Simulation summary

Task: estimate the r2SCAN+rVV10 result for trigonal KFr2Br3 (space group P-3m1).
Answer: conventional cell volume (Z = 1) 266.5 Å³ and volume per atom 44.41 Å³

Q: What does EAM (force field) give for tetragonal ZrTa4 (space group I4/m)?
A: The conventional cell volume is 187.8 Å³ and the number of formula units Z is 2.

Task: estimate the SevenNet-l3i5 (machine-learned potential) result for rhombohedral AlIn2YO6 (space group R3).
Answer: conventional cell volume (hexagonal axes) 366.1 Å³ and number of atoms in the cell 30

Task: estimate the GGA-PBE result for Ag2Bi3 (space group P-3m1).
Answer: conventional cell volume 140.5 Å³, number of formula units Z 1 and volume per atom 28.10 Å³

Task: estimate the PET-MAD-S 1.6 (machine-learned potential) result for rhombohedral Cu2Pt3Rh2 (space group R3m).
Answer: conventional cell volume (hexagonal axes, 21 atoms) 293.6 Å³

Task: estimate the r²SCAN result for pyrite-type NiAs2 (space group Pa-3).
Answer: conventional cell volume 189.8 Å³, number of formula units Z 4 and volume per atom 15.81 Å³

Task: estimate the HSE result for tetragonal Ga3Y6Cd2Si (space group I4mm).
Answer: conventional cell volume (24 atoms) 568.4 Å³

Q: What does r²SCAN give for Na3LiF4 (space group Pm-3m)?
A: The conventional cell volume is 90.48 Å³ and the number of atoms in the cell is 8.